Computed values

r2SCAN predicts that quaternary Heusler MnFeNiGa (F-43m) has a formation energy from the elements of -0.2 eV/atom. r2SCAN gives tetragonal La-Y-Al compound LaY5Al4 (P4/mmm) a formation energy from the elements of -0.3 eV/atom. r2SCAN+rVV10 gives monoclinic Cu2NpCl6 (copper neptunium chloride) (P2_1/c) a formation energy from the elements of -1.5 eV/atom. SevenNet-0 (machine-learned potential) gives Ni2AgCu2In (P3m1) a formation energy from the elements of 0.1 eV/atom. SevenNet-0 (machine-learned potential) predicts that Sc3AlSi2 (Immm) has a formation energy from the elements of -0.8 eV/atom. r2SCAN+U gives InMoO4 (P21/c) a formation energy from the elements of -1.9 eV/atom. PBEsol predicts that monoclinic CaLaAlGaSi2 (C2/m) has a formation energy from the elements of -0.6 eV/atom. r2SCAN predicts that hexagonal Cu-Co-Al compound CuCoAl (P-62m) (remark: doubtful) has a formation energy from the elements of -0.1 eV/atom. r2SCAN gives monoclinic Pd5Au2O8 (palladium gold oxide) (C2/m) a formation energy from the elements of -0.4 eV/atom. r2SCAN gives tetragonal PrCdSbO (P4/nmm) a formation energy from the elements of -1.8 eV/atom. r2SCAN+rVV10 gives Fr4BeBi2 (R-3m) a formation energy from the elements of -0.4 eV/atom. OFR2 gives TiRhPtZn (I-4m2) (remark: doubtful: it includes the strain energy of another functional's geometry) a formation energy from the elements of -0.8 eV/atom. PBEsol gives orthorhombic Sr4Zr4O11 (strontium zirconium oxide) (Amm2) a formation energy from the elements of -3.2 eV/atom. SevenNet-0 (machine-learned potential) predicts that tetragonal Nd2BiO2 (neodymium bismuth oxide) (I4/mmm) has a formation energy from the elements of -2.6 eV/atom. PET-OMAD-S (machine-learned potential) gives TaTe4 (P4/mcc) a formation energy from the elements of -0.3 eV/atom. optB86b-vdW gives monoclinic Cu-Pd-Ag compound CuPdAg4 (C2/m) (remark: doubtful: it includes the strain energy of another functional's geometry) a formation energy from the elements of 0.0 eV/atom. r2SCAN predicts that orthorhombic Ba-Zn-In compound Ba2Zn2In (Immm) has a formation energy from the elements of -0.3 eV/atom. r2SCAN predicts that Sc4Ru3Al (R-3m) has a formation energy from the elements of -0.6 eV/atom. r2SCAN-L gives AgSn (P4/nmm) (remark: doubtful: it relaxed to a cell whose proportions differ from the given one's by over 8%) a formation energy from the elements of 0.1 eV/atom. r2SCAN gives Co2Pd3 (R-3m) a formation energy from the elements of 0.1 eV/atom. PBE0 predicts that chalcopyrite AgFeSe2 has a formation energy from the elements of -0.4 eV/atom. r2SCAN gives hexagonal V2SiC (P6_3/mmc) a formation energy from the elements of -0.6 eV/atom. r2SCAN+U gives Bi5V3O15 (P1) a formation energy from the elements of -1.9 eV/atom. PET-OMat-S (machine-learned potential) predicts that tetragonal Sc-Hf-Tl-In compound Sc4Hf2TlIn (P4/mmm) (2 + 2 superlattice) has a formation energy from the elements of -0.2 eV/atom. r2SCAN+U gives FeAlTiO5 (Cmc21) a formation energy from the elements of -2.8 eV/atom. WC gives hexagonal MnAl6Si2 (manganese aluminum silicide) (P-62m) a formation energy from the elements of -0.1 eV/atom. rev-vdW-DF2 gives tetragonal Mo-Ga compound Mo3Ga2 (P4/mbm) (remark: doubtful: it includes the strain energy of another functional's geometry) a formation energy from the elements of 0.1 eV/atom. r2SCAN predicts that orthorhombic dilithium tungstate (Li2WO4) (Pnma) has a formation energy from the elements of -2.3 eV/atom. Experimentally, Li2WO4 (R-3) has a formation enthalpy of -1603 kJ/mol. HSE06 gives hexagonal TiReSi (titanium rhenium silicide) (P-62m) (remark: doubtful: it includes the strain energy of another functional's geometry) a formation energy from the elements of -0.9 eV/atom. r2SCAN+U+rVV10 gives Tl2Ni(SeO3)2 (C2/m) a formation energy from the elements of -0.9 eV/atom. r2SCAN+rVV10 predicts that K2S3 (Cmc21) has a formation energy from the elements of -1.0 eV/atom. In experiments on it, the formation enthalpy is -474 kJ/mol (orthorhombic). r2SCAN gives orthorhombic lead hexafluorozirconate (PbZrF6) (Cmme) a formation energy from the elements of -3.5 eV/atom.